Computed values

Pt2AuZn6 in C2/m; r²SCAN; PDOS(EF) of platinum 5d orbitals per eV per atom of Pt 0.16; PDOS(EF) of gold 5d orbitals per eV per atom of Au 0.066; PDOS(EF) of zinc 3d orbitals per eV per atom of Zn 0.006